## VFeCoSn (F-43m, cubic)
LDA results
total magnetic moment: 1.94 μB/formula unit

## LaTa4O12 (Im-3m)
r2SCAN results
remark: the magnetic order is undecided
total magnetic moment: 0.99 μB/formula unit

## MgZnO2 (Pmc2_1, orthorhombic)
r2SCAN results
total magnetic moment: 0.00 μB/formula unit

## Cu2FeI4 (I-42m, tetragonal)
TASK results
total magnetic moment: 0.00 μB/formula unit